DFT results

Ti2NbVSi8 (C222, no. 21) / PBEsol / unit-cell volume: 328.6 Å³ / number of formula units Z: 2
Cs2InCl5 (I4mm, no. 107) / r²SCAN / cell volume V (16 atoms): 586.0 Å³
Sc3IrGa3Sn2 (P-62m) / r²SCAN / unit cell volume (9 atoms): 176.0 Å³ / volume per atom: 19.55 Å³
cesium auride oxide (P63/mmc, no. 194) / r2SCAN+rVV10 / volume of the unit cell: 355.7 Å³ / number of atoms in the cell: 10
CrRuSbO6 (P42nm, no. 102) / r2SCAN+U / volume of the conventional unit cell (Z = 2): 193.3 Å³
Cd3SbBr3 (Pm-3m, no. 221) / SCAN / unit-cell volume (7 atoms): 196.4 Å³
VFe3 (Pm-3m, no. 221) / SCAN (remark: doubtful) / volume of the conventional unit cell (4 atoms): 47.08 Å³ / volume per atom: 11.77 Å³
θ-Al2O3 (C2/m) / vdW-DF / unit cell volume: 197.1 Å³ / number of formula units Z: 4 / volume per atom: 9.856 Å³
SnCdS2 (C2, no. 5) / r²SCAN (remark: doubtful: it relaxed to a cell whose proportions differ from the given one's by over 8%) / unit cell volume (Z = 2): 204.5 Å³
Rb2MnPu2Se6 (C2/m, no. 12) / r2SCAN+rVV10 / conventional cell volume (22 atoms): 690.4 Å³ / volume per atom: 31.38 Å³
BaMgCu (P4/nmm, no. 129) / r2SCAN+rVV10+SOC / unit cell volume: 175.6 Å³ / number of atoms in the cell: 6
La2GaSi5 (Amm2) / PBEsol / unit-cell volume: 311.3 Å³ / number of atoms in the cell: 16
LaNb3O9 (P21/m) / HSE06 / volume of the unit cell: 383.5 Å³ / number of formula units Z: 2
VOCl3 (Aem2) / rev-vdW-DF2 / unit cell volume: 539.3 Å³ / number of formula units Z: 4
Fe3Ni20B6 (Fm-3m, no. 225) / r²SCAN / cell volume (Z = 4): 1116 Å³
rock-salt rubidium chloride (Fm-3m, no. 225) / PBEsol / volume of the conventional unit cell: 280.2 Å³ / number of formula units Z: 4
ZrNi2P2 (I4/mmm) / MS-B86bl / conventional cell volume (10 atoms): 128.7 Å³
KInBr2 (Cmcm, no. 63) / HSE06+D3 / unit-cell volume (16 atoms): 521.8 Å³
Yb2Ni4As3P (Amm2, no. 38) / HISS / unit cell volume: 306.6 Å³ / number of formula units Z: 2
Ga5P3Sb2 (R3m, no. 160) / r2SCAN+SOC / volume of the unit cell (hexagonal axes): 705.9 Å³ / number of formula units Z: 3
Sn16PoS31 (R3m, no. 160) / r²SCAN / unit-cell volume (hexagonal axes): 3470 Å³ / number of formula units Z: 3
BaMo2O4 (Imma, no. 74) / SCAN+rVV10 / cell volume (Z = 4): 398.4 Å³ / volume per atom: 14.23 Å³
Cs2LiBiCl6 (Fm-3m, no. 225) / SCAN+rVV10 / unit cell volume: 1151 Å³ / number of formula units Z: 4
Cu2InGaSe2Te2 (C2, no. 5) / PET-OMAD-S (machine-learned potential) / volume of the unit cell: 407.4 Å³ / number of formula units Z: 2
BaSrPt2Si2 (P-6m2, no. 187) / PET-OMAD-S (machine-learned potential) / cell volume V: 569.5 Å³ / number of formula units Z: 4
Ba5Bi2O2 (C2/m, no. 12) / r²SCAN / unit cell volume (18 atoms): 629.7 Å³
PtSSe (R-3m) / r2SCAN+D3(BJ) / volume of the conventional unit cell (hexagonal axes, Z = 6): 364.2 Å³ / volume per atom: 20.24 Å³
SrAu4 (C2/m, no. 12) / r²SCAN / unit cell volume (10 atoms): 222.4 Å³ / volume per atom: 22.24 Å³
BaFeS2O8 (P-3m1) / PBEsol / unit cell volume: 170.7 Å³ / number of formula units Z: 1
zinc pyroarsenate (C2/m, no. 12) / revPBE+D3(BJ) / conventional cell volume (Z = 2): 268.8 Å³
SrRuZnP (P4/nmm, no. 129) / PET-OMat-S (machine-learned potential) / unit cell volume: 180.1 Å³ / number of formula units Z: 2
δ-tungsten carbide / LDA / volume of the unit cell: 20.41 Å³ / number of formula units Z: 1 / volume per atom: 10.20 Å³